Simulation summary

Calculations on SbTe4 (No. 124) with PET-OMat-S (machine-learned potential) yield a conventional cell volume (10 atoms) of 340.7 Å³.
Calculations on BaTl2MoWO8 (No. 160) with GGA-PBEsol yield a conventional cell volume (hexagonal axes) of 689.1 Å³, a number of atoms in the cell of 39 and a volume per atom of 17.67 Å³.
Calculations on BaAs2 (P21/m) with AM05 yield a conventional cell volume of 171.7 Å³ and a number of atoms in the cell of 6.
With GGA-PBE, we obtain for AgAlSiS4 (No. 82) a conventional cell volume (Z = 2) of 307.3 Å³.